When Na3Tl3GeI8 in R-3m is calculated with r²SCAN+rVV10, the isochoric heat capacity (50 K) is 260 J/(mol K), the isochoric heat capacity (100 K) is 334 J/(mol K), the isochoric heat capacity (200 K) is 363 J/(mol K), the isochoric heat capacity (298 K) is 369 J/(mol K), the isochoric heat capacity (600 K) is 374 J/(mol K) and the isochoric heat capacity (1000 K) is 374 J/(mol K).
We ran r2SCAN on RbCd(CO3)F in P-6c2 and found that its isochoric heat capacity (50 K) is 42.7 J/(mol K), its isochoric heat capacity (100 K) is 81.2 J/(mol K), its isochoric heat capacity (200 K) is 112.7 J/(mol K), its isochoric heat capacity (298 K) is 128.1 J/(mol K), its isochoric heat capacity (600 K) is 153.3 J/(mol K) and its isochoric heat capacity (1000 K) is 165.2 J/(mol K).
We ran r2SCAN on ilmenite-type ZnSiO3 and found that its isochoric heat capacity (50 K) is 7.5 J/(mol K), its isochoric heat capacity (100 K) is 25.5 J/(mol K), its isochoric heat capacity (200 K) is 59.0 J/(mol K), its isochoric heat capacity (298 K) is 82.5 J/(mol K), its isochoric heat capacity (600 K) is 110.5 J/(mol K) and its isochoric heat capacity (1000 K) is 119.5 J/(mol K). In the lab, ZnSiO3 (phase not stated) shows a heat capacity of 84.762 J/(mol K) (298 K).
We ran r2SCAN on MgRh2IrO6 in R3 and found that its isochoric heat capacity (50 K) is 16 J/(mol K), its isochoric heat capacity (100 K) is 57 J/(mol K), its isochoric heat capacity (200 K) is 135 J/(mol K), its isochoric heat capacity (298 K) is 181 J/(mol K), its isochoric heat capacity (600 K) is 229 J/(mol K) and its isochoric heat capacity (1000 K) is 242 J/(mol K).
We ran r2SCAN on sinhalite (MgAlBO4) and found that its isochoric heat capacity (50 K) is 2.8 J/(mol K), its isochoric heat capacity (100 K) is 21.0 J/(mol K), its isochoric heat capacity (200 K) is 69.3 J/(mol K), its isochoric heat capacity (298 K) is 103.6 J/(mol K), its isochoric heat capacity (600 K) is 149.1 J/(mol K) and its isochoric heat capacity (1000 K) is 164.5 J/(mol K).
We ran r²SCAN+U on Sr2AlWO6 in I4/mmm and found that its isochoric heat capacity (50 K) is 32 J/(mol K), its isochoric heat capacity (100 K) is 87 J/(mol K), its isochoric heat capacity (200 K) is 158 J/(mol K), its isochoric heat capacity (298 K) is 194 J/(mol K), its isochoric heat capacity (600 K) is 232 J/(mol K) and its isochoric heat capacity (1000 K) is 243 J/(mol K).
We ran r²SCAN+rVV10 on Cs2NaBi in P63/mmc and found that its isochoric heat capacity (50 K) is 72.0 J/(mol K), its isochoric heat capacity (100 K) is 90.8 J/(mol K), its isochoric heat capacity (200 K) is 97.2 J/(mol K), its isochoric heat capacity (298 K) is 98.8 J/(mol K), its isochoric heat capacity (600 K) is 99.6 J/(mol K) and its isochoric heat capacity (1000 K) is 99.6 J/(mol K).
When ZnC2O4 in P21/c is calculated with r2SCAN, the isochoric heat capacity (50 K) is 19.6 J/(mol K), the isochoric heat capacity (100 K) is 47.6 J/(mol K), the isochoric heat capacity (200 K) is 82.6 J/(mol K), the isochoric heat capacity (298 K) is 104.3 J/(mol K), the isochoric heat capacity (600 K) is 140.0 J/(mol K) and the isochoric heat capacity (1000 K) is 158.9 J/(mol K).
When Fe2(SeO3)3 in P63/m is calculated with r²SCAN+U, the isochoric heat capacity (50 K) is 49 J/(mol K), the isochoric heat capacity (100 K) is 119 J/(mol K), the isochoric heat capacity (200 K) is 214 J/(mol K), the isochoric heat capacity (298 K) is 265 J/(mol K), the isochoric heat capacity (600 K) is 321 J/(mol K) and the isochoric heat capacity (1000 K) is 339 J/(mol K).
We ran r2SCAN on V4SiSe8 in F-43m and found that its isochoric heat capacity (50 K) is 82 J/(mol K), its isochoric heat capacity (100 K) is 191 J/(mol K), its isochoric heat capacity (200 K) is 276 J/(mol K), its isochoric heat capacity (298 K) is 300 J/(mol K), its isochoric heat capacity (600 K) is 318 J/(mol K) and its isochoric heat capacity (1000 K) is 322 J/(mol K).
When Bi2SbSe3 in P-3m1 is calculated with r²SCAN+rVV10, the isochoric heat capacity (50 K) is 79.2 J/(mol K), the isochoric heat capacity (100 K) is 123.0 J/(mol K), the isochoric heat capacity (200 K) is 142.2 J/(mol K), the isochoric heat capacity (298 K) is 146.4 J/(mol K), the isochoric heat capacity (600 K) is 148.8 J/(mol K) and the isochoric heat capacity (1000 K) is 149.4 J/(mol K).
We ran r2SCAN on BaCr2As2 in I4/mmm and found that its isochoric heat capacity (50 K) is 45.5 J/(mol K), its isochoric heat capacity (100 K) is 85.0 J/(mol K), its isochoric heat capacity (200 K) is 111.5 J/(mol K), its isochoric heat capacity (298 K) is 118.5 J/(mol K), its isochoric heat capacity (600 K) is 123.0 J/(mol K) and its isochoric heat capacity (1000 K) is 124.0 J/(mol K).
When ZrNiP2 in P4/nmm is calculated with r2SCAN, the isochoric heat capacity (50 K) is 14.0 J/(mol K), the isochoric heat capacity (100 K) is 46.0 J/(mol K), the isochoric heat capacity (200 K) is 78.4 J/(mol K), the isochoric heat capacity (298 K) is 89.2 J/(mol K), the isochoric heat capacity (600 K) is 96.8 J/(mol K) and the isochoric heat capacity (1000 K) is 98.8 J/(mol K).
We ran r2SCAN on ScTaSi2O8 in I-4m2 and found that its isochoric heat capacity (50 K) is 14 J/(mol K), its isochoric heat capacity (100 K) is 61 J/(mol K), its isochoric heat capacity (200 K) is 145 J/(mol K), its isochoric heat capacity (298 K) is 196 J/(mol K), its isochoric heat capacity (600 K) is 262 J/(mol K) and its isochoric heat capacity (1000 K) is 284 J/(mol K).
When Ca2SnI6 in P-31m is calculated with r²SCAN+rVV10, the isochoric heat capacity (50 K) is 135.0 J/(mol K), the isochoric heat capacity (100 K) is 189.9 J/(mol K), the isochoric heat capacity (200 K) is 214.2 J/(mol K), the isochoric heat capacity (298 K) is 219.6 J/(mol K), the isochoric heat capacity (600 K) is 223.2 J/(mol K) and the isochoric heat capacity (1000 K) is 224.1 J/(mol K).
When Cu2InGaS4 in I-42m is calculated with r2SCAN, the isochoric heat capacity (50 K) is 55.2 J/(mol K), the isochoric heat capacity (100 K) is 108.0 J/(mol K), the isochoric heat capacity (200 K) is 162.4 J/(mol K), the isochoric heat capacity (298 K) is 180.8 J/(mol K), the isochoric heat capacity (600 K) is 194.4 J/(mol K) and the isochoric heat capacity (1000 K) is 197.6 J/(mol K).
When Mn2GaAl in Pmmm is calculated with r2SCAN, the isochoric heat capacity (50 K) is 16.0 J/(mol K), the isochoric heat capacity (100 K) is 52.0 J/(mol K), the isochoric heat capacity (200 K) is 82.4 J/(mol K), the isochoric heat capacity (298 K) is 91.2 J/(mol K), the isochoric heat capacity (600 K) is 97.6 J/(mol K) and the isochoric heat capacity (1000 K) is 98.8 J/(mol K).
When Tl2SiS3 in P-1 is calculated with r²SCAN+rVV10, the isochoric heat capacity (50 K) is 64.8 J/(mol K), the isochoric heat capacity (100 K) is 94.2 J/(mol K), the isochoric heat capacity (200 K) is 122.4 J/(mol K), the isochoric heat capacity (298 K) is 134.4 J/(mol K), the isochoric heat capacity (600 K) is 145.2 J/(mol K) and the isochoric heat capacity (1000 K) is 148.2 J/(mol K).
We ran r²SCAN+U on Cu2NiSiO5 in C2/m and found that its isochoric heat capacity (50 K) is 21.6 J/(mol K), its isochoric heat capacity (100 K) is 64.8 J/(mol K), its isochoric heat capacity (200 K) is 126.9 J/(mol K), its isochoric heat capacity (298 K) is 162.0 J/(mol K), its isochoric heat capacity (600 K) is 203.4 J/(mol K) and its isochoric heat capacity (1000 K) is 216.0 J/(mol K).
We ran r2SCAN on CsSb(PO4)2 in P-3 and found that its isochoric heat capacity (50 K) is 43 J/(mol K), its isochoric heat capacity (100 K) is 90 J/(mol K), its isochoric heat capacity (200 K) is 157 J/(mol K), its isochoric heat capacity (298 K) is 199 J/(mol K), its isochoric heat capacity (600 K) is 259 J/(mol K) and its isochoric heat capacity (1000 K) is 283 J/(mol K).
We ran r2SCAN on Sm2SnS5 in Pbam and found that its isochoric heat capacity (50 K) is 48.8 J/(mol K), its isochoric heat capacity (100 K) is 112.0 J/(mol K), its isochoric heat capacity (200 K) is 167.2 J/(mol K), its isochoric heat capacity (298 K) is 184.0 J/(mol K), its isochoric heat capacity (600 K) is 195.2 J/(mol K) and its isochoric heat capacity (1000 K) is 198.4 J/(mol K).
We ran r2SCAN on Bi2Mo3O12 in P21/c and found that its isochoric heat capacity (50 K) is 76 J/(mol K), its isochoric heat capacity (100 K) is 160 J/(mol K), its isochoric heat capacity (200 K) is 264 J/(mol K), its isochoric heat capacity (298 K) is 320 J/(mol K), its isochoric heat capacity (600 K) is 388 J/(mol K) and its isochoric heat capacity (1000 K) is 410 J/(mol K).
We ran r2SCAN on KAlF4 in P21/m and found that its isochoric heat capacity (50 K) is 21.6 J/(mol K), its isochoric heat capacity (100 K) is 55.2 J/(mol K), its isochoric heat capacity (200 K) is 99.6 J/(mol K), its isochoric heat capacity (298 K) is 120.6 J/(mol K), its isochoric heat capacity (600 K) is 141.0 J/(mol K) and its isochoric heat capacity (1000 K) is 146.4 J/(mol K).
We ran r2SCAN on ZnGaON in Pmc21 and found that its isochoric heat capacity (50 K) is 11.6 J/(mol K), its isochoric heat capacity (100 K) is 32.0 J/(mol K), its isochoric heat capacity (200 K) is 59.6 J/(mol K), its isochoric heat capacity (298 K) is 75.2 J/(mol K), its isochoric heat capacity (600 K) is 92.0 J/(mol K) and its isochoric heat capacity (1000 K) is 96.8 J/(mol K).
We ran r²SCAN+U on LiCo(SO4)F in P-1 and found that its isochoric heat capacity (50 K) is 20.8 J/(mol K), its isochoric heat capacity (100 K) is 58.4 J/(mol K), its isochoric heat capacity (200 K) is 108.8 J/(mol K), its isochoric heat capacity (298 K) is 136.8 J/(mol K), its isochoric heat capacity (600 K) is 175.2 J/(mol K) and its isochoric heat capacity (1000 K) is 189.6 J/(mol K).
We ran r2SCAN on SrIrGe3 in I4mm and found that its isochoric heat capacity (50 K) is 45.0 J/(mol K), its isochoric heat capacity (100 K) is 89.0 J/(mol K), its isochoric heat capacity (200 K) is 113.5 J/(mol K), its isochoric heat capacity (298 K) is 119.5 J/(mol K), its isochoric heat capacity (600 K) is 123.5 J/(mol K) and its isochoric heat capacity (1000 K) is 124.0 J/(mol K).
When β-Zn3As2O6 is calculated with r2SCAN, the isochoric heat capacity (50 K) is 51 J/(mol K), the isochoric heat capacity (100 K) is 107 J/(mol K), the isochoric heat capacity (200 K) is 175 J/(mol K), the isochoric heat capacity (298 K) is 213 J/(mol K), the isochoric heat capacity (600 K) is 255 J/(mol K) and the isochoric heat capacity (1000 K) is 267 J/(mol K).
We ran r2SCAN on NaBaIrH6 in F-43m and found that its isochoric heat capacity (50 K) is 40.5 J/(mol K), its isochoric heat capacity (100 K) is 65.7 J/(mol K), its isochoric heat capacity (200 K) is 90.9 J/(mol K), its isochoric heat capacity (298 K) is 113.4 J/(mol K), its isochoric heat capacity (600 K) is 162.9 J/(mol K) and its isochoric heat capacity (1000 K) is 193.5 J/(mol K).
When Au2Ga2Se3S in C2 is calculated with r2SCAN, the isochoric heat capacity (50 K) is 83.2 J/(mol K), the isochoric heat capacity (100 K) is 135.2 J/(mol K), the isochoric heat capacity (200 K) is 176.0 J/(mol K), the isochoric heat capacity (298 K) is 188.0 J/(mol K), the isochoric heat capacity (600 K) is 196.8 J/(mol K) and the isochoric heat capacity (1000 K) is 198.4 J/(mol K).
We ran r²SCAN+U on V4O7 in P-1 and found that its isochoric heat capacity (50 K) is 12 J/(mol K), its isochoric heat capacity (100 K) is 60 J/(mol K), its isochoric heat capacity (200 K) is 154 J/(mol K), its isochoric heat capacity (298 K) is 205 J/(mol K), its isochoric heat capacity (600 K) is 253 J/(mol K) and its isochoric heat capacity (1000 K) is 266 J/(mol K).
We ran r²SCAN+U+rVV10 on MnHfBr6 in P-31c and found that its isochoric heat capacity (50 K) is 95.2 J/(mol K), its isochoric heat capacity (100 K) is 154.4 J/(mol K), its isochoric heat capacity (200 K) is 185.6 J/(mol K), its isochoric heat capacity (298 K) is 192.8 J/(mol K), its isochoric heat capacity (600 K) is 197.6 J/(mol K) and its isochoric heat capacity (1000 K) is 199.2 J/(mol K).
We ran r2SCAN on La2Co2AlC in Immm and found that its isochoric heat capacity (50 K) is 45.6 J/(mol K), its isochoric heat capacity (100 K) is 86.4 J/(mol K), its isochoric heat capacity (200 K) is 119.4 J/(mol K), its isochoric heat capacity (298 K) is 132.0 J/(mol K), its isochoric heat capacity (600 K) is 144.0 J/(mol K) and its isochoric heat capacity (1000 K) is 147.6 J/(mol K).